Task: estimate the derived from a search for surface states (r²SCAN+rVV10) result for Al2 Hg1 Te4 (I$\bar{4}$, No. 82) (remark: may differ on a face or cut of like energy).
Answer: surface band gap as a percentage of the bulk gap at the semi-local level 75 %

Task: estimate the derived from a search for surface states (r²SCAN) result for Ga2 Ge2 O7 (P2$_{1}$/c, No. 14).
Answer: surface band gap as a percentage of the bulk gap at the semi-local level 96 %